First-principles data

monoclinic Ti4La5O15 [P2_1/c] / r²SCAN+U / shear modulus μ: 66.7 GPa / elastic modulus (E): 176 GPa / negative ratio of transverse to axial strain: 0.32 / ρ: 6.32 g/cc / bulk modulus −V(∂P/∂V): 159 GPa / elastic anisotropy (universal index): 0.29
tetragonal WCe2C2 [P4_2/mnm] / r2SCAN / shear modulus μ: 68.4 GPa / elastic modulus (E): 173 GPa / negative ratio of transverse to axial strain: 0.26 / ρ: 9.65 g/cc / bulk modulus −V(∂P/∂V): 122 GPa / elastic anisotropy (universal index): 0.18
orthorhombic Pb4NaCs3 [Cmcm] / r2SCAN / shear modulus μ: 5.9 GPa / elastic modulus (E): 15.1 GPa / negative ratio of transverse to axial strain: 0.28 / ρ: 5.72 g/cc / bulk modulus −V(∂P/∂V): 11.5 GPa / elastic anisotropy (universal index): 0.18
triclinic Al4LiFrSb2Te4 [P1] / r²SCAN+D4 / shear modulus μ: 20 GPa / elastic modulus (E): 51 GPa
Sr2VWO6 [C2/m] / r²SCAN+U / shear modulus μ: 83.1 GPa / elastic modulus (E): 215 GPa / negative ratio of transverse to axial strain: 0.29 / ρ: 6.82 g/cc / bulk modulus −V(∂P/∂V): 173 GPa / elastic anisotropy (universal index): 0.46
orthorhombic Ir3Os3SrBa2B6 [Cmme] / r2SCAN / shear modulus μ: 55 GPa / elastic modulus (E): 140 GPa
half-Heusler NiTiSb / r2SCAN / shear modulus μ: 65.6 GPa / elastic modulus (E): 169 GPa / negative ratio of transverse to axial strain: 0.29 / ρ: 7.32 g/cc / bulk modulus −V(∂P/∂V): 132 GPa / elastic anisotropy (universal index): 0.00
tetragonal Mg2SeS [I-42d] / r2SCAN / shear modulus μ: 19.4 GPa / elastic modulus (E): 51.9 GPa / negative ratio of transverse to axial strain: 0.34 / ρ: 2.71 g/cc / bulk modulus −V(∂P/∂V): 54.6 GPa / elastic anisotropy (universal index): 1.3